{"compound": "YPd4Ga2", "space_group": "P4_2/mnm", "method": "r2SCAN", "convex hull distance ΔE_hull [meV per atom]": 54, "crystal binding energy relative to isolated atoms [eV atom⁻¹]": 4.52, "total density of states (TDOS) at E_F [per eV per atom]": 0.35, "unrenormalized Sommerfeld coefficient γ_0 [mJ/(mol K²)]": 5.81, "calculated density [g/cc]": 9.13}
{"compound": "antiperovskite MgCo3C", "method": "r2SCAN", "convex hull distance ΔE_hull [meV per atom]": 53, "crystal binding energy relative to isolated atoms [eV atom⁻¹]": 4.65, "total density of states (TDOS) at E_F [per eV per atom]": 0.38, "unrenormalized Sommerfeld coefficient γ_0 [mJ/(mol K²)]": 4.50, "calculated density [g/cc]": 6.62}
{"compound": "La2CuSe", "space_group": "Cmcm", "method": "r²SCAN+rVV10", "convex hull distance ΔE_hull [meV per atom]": 64, "crystal binding energy relative to isolated atoms [eV atom⁻¹]": 4.97, "total density of states (TDOS) at E_F [per eV per atom]": 0.86, "unrenormalized Sommerfeld coefficient γ_0 [mJ/(mol K²)]": 8.08, "calculated density [g/cc]": 6.46}
{"compound": "CoMn5Se12", "space_group": "C2/m", "method": "r²SCAN+rVV10", "convex hull distance ΔE_hull [meV per atom]": 19, "crystal binding energy relative to isolated atoms [eV atom⁻¹]": 3.65, "total density of states (TDOS) at E_F [per eV per atom]": 0.28, "unrenormalized Sommerfeld coefficient γ_0 [mJ/(mol K²)]": 11.7, "calculated density [g/cc]": 5.73}
{"compound": "Ni4Ir2In2C", "space_group": "P4/mmm", "method": "r2SCAN", "convex hull distance ΔE_hull [meV per atom]": 25, "crystal binding energy relative to isolated atoms [eV atom⁻¹]": 5.11, "total density of states (TDOS) at E_F [per eV per atom]": 0.36, "unrenormalized Sommerfeld coefficient γ_0 [mJ/(mol K²)]": 7.74, "calculated density [g/cc]": 12.37, "E_form (SOC) [eV atom⁻¹]": -0.078}
{"compound": "Ti5Rh3", "space_group": "Im-3m", "method": "r2SCAN", "convex hull distance ΔE_hull [meV per atom]": 62, "crystal binding energy relative to isolated atoms [eV atom⁻¹]": 5.61, "total density of states (TDOS) at E_F [per eV per atom]": 1.18, "unrenormalized Sommerfeld coefficient γ_0 [mJ/(mol K²)]": 22.32, "calculated density [g/cc]": 7.61}
{"compound": "ScHf3N4", "space_group": "Pm-3m", "method": "r2SCAN", "convex hull distance ΔE_hull [meV per atom]": 7, "crystal binding energy relative to isolated atoms [eV atom⁻¹]": 7.29, "total density of states (TDOS) at E_F [per eV per atom]": 0.26, "unrenormalized Sommerfeld coefficient γ_0 [mJ/(mol K²)]": 4.80, "calculated density [g/cc]": 11.49, "E_form (SOC) [eV atom⁻¹]": -2.002}
{"compound": "Nb2V4Si3C3", "space_group": "C2/c", "method": "r2SCAN", "convex hull distance ΔE_hull [meV per atom]": 57, "crystal binding energy relative to isolated atoms [eV atom⁻¹]": 6.29, "total density of states (TDOS) at E_F [per eV per atom]": 0.57, "unrenormalized Sommerfeld coefficient γ_0 [mJ/(mol K²)]": 16.1, "calculated density [g/cc]": 5.89}
{"compound": "SrPdCuSi2", "space_group": "I-4m2", "method": "r2SCAN", "convex hull distance ΔE_hull [meV per atom]": 16, "crystal binding energy relative to isolated atoms [eV atom⁻¹]": 4.39, "total density of states (TDOS) at E_F [per eV per atom]": 0.42, "unrenormalized Sommerfeld coefficient γ_0 [mJ/(mol K²)]": 4.90, "calculated density [g/cc]": 5.82}
{"compound": "Ni3S", "space_group": "C2", "method": "r2SCAN", "convex hull distance ΔE_hull [meV per atom]": 120, "crystal binding energy relative to isolated atoms [eV atom⁻¹]": 4.38, "total density of states (TDOS) at E_F [per eV per atom]": 0.76, "unrenormalized Sommerfeld coefficient γ_0 [mJ/(mol K²)]": 7.20, "calculated density [g/cc]": 7.39}
{"compound": "Sc2Co5B4", "space_group": "Fmmm", "method": "r2SCAN", "convex hull distance ΔE_hull [meV per atom]": 32, "crystal binding energy relative to isolated atoms [eV atom⁻¹]": 5.61, "total density of states (TDOS) at E_F [per eV per atom]": 0.38, "unrenormalized Sommerfeld coefficient γ_0 [mJ/(mol K²)]": 9.8, "calculated density [g/cc]": 6.25}
{"compound": "Ta5Sn2Si", "space_group": "I4/mcm", "method": "r2SCAN", "convex hull distance ΔE_hull [meV per atom]": 50, "crystal binding energy relative to isolated atoms [eV atom⁻¹]": 6.59, "total density of states (TDOS) at E_F [per eV per atom]": 0.43, "unrenormalized Sommerfeld coefficient γ_0 [mJ/(mol K²)]": 8.08, "calculated density [g/cc]": 13.62, "E_form (SOC) [eV atom⁻¹]": -0.236}
{"compound": "Zr2Mn", "space_group": "C2/m", "method": "r2SCAN", "convex hull distance ΔE_hull [meV per atom]": 77, "crystal binding energy relative to isolated atoms [eV atom⁻¹]": 4.88, "total density of states (TDOS) at E_F [per eV per atom]": 0.92, "unrenormalized Sommerfeld coefficient γ_0 [mJ/(mol K²)]": 6.51, "calculated density [g/cc]": 6.36}
{"compound": "Ba2MgIn3", "space_group": "Cm", "method": "r2SCAN", "convex hull distance ΔE_hull [meV per atom]": 5, "crystal binding energy relative to isolated atoms [eV atom⁻¹]": 2.71, "total density of states (TDOS) at E_F [per eV per atom]": 0.46, "unrenormalized Sommerfeld coefficient γ_0 [mJ/(mol K²)]": 6.54, "calculated density [g/cc]": 5.38}
{"compound": "Sc2CrFeSi2C", "space_group": "Cm", "method": "r2SCAN", "convex hull distance ΔE_hull [meV per atom]": 17, "crystal binding energy relative to isolated atoms [eV atom⁻¹]": 5.29, "total density of states (TDOS) at E_F [per eV per atom]": 0.42, "unrenormalized Sommerfeld coefficient γ_0 [mJ/(mol K²)]": 7.00, "calculated density [g/cc]": 4.45}
{"compound": "Co2RuTa4Se12", "space_group": "C2/m", "method": "r²SCAN+rVV10", "convex hull distance ΔE_hull [meV per atom]": 44, "crystal binding energy relative to isolated atoms [eV atom⁻¹]": 5.05, "total density of states (TDOS) at E_F [per eV per atom]": 0.22, "unrenormalized Sommerfeld coefficient γ_0 [mJ/(mol K²)]": 10.1, "calculated density [g/cc]": 7.80, "E_form (SOC) [eV atom⁻¹]": -0.708}
{"compound": "VMnRuGe", "space_group": "F-43m", "method": "r2SCAN", "convex hull distance ΔE_hull [meV per atom]": 76, "crystal binding energy relative to isolated atoms [eV atom⁻¹]": 4.81, "total density of states (TDOS) at E_F [per eV per atom]": 0.14, "unrenormalized Sommerfeld coefficient γ_0 [mJ/(mol K²)]": 1.32, "calculated density [g/cc]": 9.27}
{"compound": "NiRuAl2", "space_group": "Fm-3m", "method": "r2SCAN", "convex hull distance ΔE_hull [meV per atom]": 45, "crystal binding energy relative to isolated atoms [eV atom⁻¹]": 5.27, "total density of states (TDOS) at E_F [per eV per atom]": 0.40, "unrenormalized Sommerfeld coefficient γ_0 [mJ/(mol K²)]": 3.72, "calculated density [g/cc]": 7.11}
{"compound": "BaPdPtAl5", "space_group": "Imm2", "method": "r2SCAN", "convex hull distance ΔE_hull [meV per atom]": 1, "crystal binding energy relative to isolated atoms [eV atom⁻¹]": 4.47, "total density of states (TDOS) at E_F [per eV per atom]": 0.28, "unrenormalized Sommerfeld coefficient γ_0 [mJ/(mol K²)]": 5.28, "calculated density [g/cc]": 5.98, "E_form (SOC) [eV atom⁻¹]": -0.747}
{"compound": "La6InGe2", "space_group": "Immm", "method": "r2SCAN", "convex hull distance ΔE_hull [meV per atom]": 51, "crystal binding energy relative to isolated atoms [eV atom⁻¹]": 4.38, "total density of states (TDOS) at E_F [per eV per atom]": 0.77, "unrenormalized Sommerfeld coefficient γ_0 [mJ/(mol K²)]": 16.29, "calculated density [g/cc]": 6.30}
{"compound": "Ag2Zn6Al", "space_group": "C2/c", "method": "r2SCAN", "convex hull distance ΔE_hull [meV per atom]": 59, "crystal binding energy relative to isolated atoms [eV atom⁻¹]": 1.99, "total density of states (TDOS) at E_F [per eV per atom]": 0.21, "unrenormalized Sommerfeld coefficient γ_0 [mJ/(mol K²)]": 4.41, "calculated density [g/cc]": 7.46}
{"compound": "La4Au2N", "space_group": "Cmce", "method": "r2SCAN", "convex hull distance ΔE_hull [meV per atom]": 40, "crystal binding energy relative to isolated atoms [eV atom⁻¹]": 4.86, "total density of states (TDOS) at E_F [per eV per atom]": 0.69, "unrenormalized Sommerfeld coefficient γ_0 [mJ/(mol K²)]": 11.34, "calculated density [g/cc]": 8.27, "E_form (SOC) [eV atom⁻¹]": -0.973}
{"compound": "LaY3Cu2", "space_group": "P4/mmm", "method": "r2SCAN", "convex hull distance ΔE_hull [meV per atom]": 37, "crystal binding energy relative to isolated atoms [eV atom⁻¹]": 4.14, "total density of states (TDOS) at E_F [per eV per atom]": 0.95, "unrenormalized Sommerfeld coefficient γ_0 [mJ/(mol K²)]": 13.44, "calculated density [g/cc]": 5.75}
{"compound": "layered perovskite Na2Eu2Ti3O10", "method": "r2SCAN", "convex hull distance ΔE_hull [meV per atom]": 59, "crystal binding energy relative to isolated atoms [eV atom⁻¹]": 5.94, "total density of states (TDOS) at E_F [per eV per atom]": 0.36, "unrenormalized Sommerfeld coefficient γ_0 [mJ/(mol K²)]": 14.4, "calculated density [g/cc]": 5.26}
{"compound": "Sc4RhAg", "space_group": "F-43m", "method": "r2SCAN", "convex hull distance ΔE_hull [meV per atom]": 0.0, "crystal binding energy relative to isolated atoms [eV atom⁻¹]": 4.55, "total density of states (TDOS) at E_F [per eV per atom]": 0.87, "unrenormalized Sommerfeld coefficient γ_0 [mJ/(mol K²)]": 12.24, "calculated density [g/cc]": 5.24}
{"compound": "La2AuGe3", "space_group": "Imm2", "method": "r2SCAN", "convex hull distance ΔE_hull [meV per atom]": 11, "crystal binding energy relative to isolated atoms [eV atom⁻¹]": 4.70, "total density of states (TDOS) at E_F [per eV per atom]": 0.55, "unrenormalized Sommerfeld coefficient γ_0 [mJ/(mol K²)]": 7.74, "calculated density [g/cc]": 8.02, "E_form (SOC) [eV atom⁻¹]": -0.892}
{"compound": "LaMgPdGa2", "space_group": "Imm2", "method": "r2SCAN", "convex hull distance ΔE_hull [meV per atom]": 75, "crystal binding energy relative to isolated atoms [eV atom⁻¹]": 3.79, "total density of states (TDOS) at E_F [per eV per atom]": 0.45, "unrenormalized Sommerfeld coefficient γ_0 [mJ/(mol K²)]": 5.25, "calculated density [g/cc]": 6.50}
{"compound": "Hf6MnGa2", "space_group": "P-62m", "method": "r2SCAN", "convex hull distance ΔE_hull [meV per atom]": 51, "crystal binding energy relative to isolated atoms [eV atom⁻¹]": 5.52, "total density of states (TDOS) at E_F [per eV per atom]": 0.77, "unrenormalized Sommerfeld coefficient γ_0 [mJ/(mol K²)]": 16.29, "calculated density [g/cc]": 11.98, "E_form (SOC) [eV atom⁻¹]": -0.295}
{"compound": "AgAu7Ga2Sb2", "space_group": "I4/mmm", "method": "r2SCAN", "convex hull distance ΔE_hull [meV per atom]": 68, "crystal binding energy relative to isolated atoms [eV atom⁻¹]": 3.18, "total density of states (TDOS) at E_F [per eV per atom]": 0.40, "unrenormalized Sommerfeld coefficient γ_0 [mJ/(mol K²)]": 11.3, "calculated density [g/cc]": 12.2, "E_form (SOC) [eV atom⁻¹]": -0.053}
{"compound": "Sr2Au4GeSb3", "space_group": "P-4m2", "method": "r²SCAN+rVV10", "convex hull distance ΔE_hull [meV per atom]": 63, "crystal binding energy relative to isolated atoms [eV atom⁻¹]": 3.71, "total density of states (TDOS) at E_F [per eV per atom]": 0.32, "unrenormalized Sommerfeld coefficient γ_0 [mJ/(mol K²)]": 7.6, "calculated density [g/cc]": 9.55, "E_form (SOC) [eV atom⁻¹]": -0.552}
{"compound": "BaMg4In", "space_group": "Cmcm", "method": "r2SCAN", "convex hull distance ΔE_hull [meV per atom]": 79, "crystal binding energy relative to isolated atoms [eV atom⁻¹]": 2.03, "total density of states (TDOS) at E_F [per eV per atom]": 0.53, "unrenormalized Sommerfeld coefficient γ_0 [mJ/(mol K²)]": 7.44, "calculated density [g/cc]": 3.33}
{"compound": "Sc11Mg9Ag4", "space_group": "Cmmm", "method": "r2SCAN", "convex hull distance ΔE_hull [meV per atom]": 0.0, "crystal binding energy relative to isolated atoms [eV atom⁻¹]": 3.08, "total density of states (TDOS) at E_F [per eV per atom]": 0.84, "unrenormalized Sommerfeld coefficient γ_0 [mJ/(mol K²)]": 47.8, "calculated density [g/cc]": 3.55}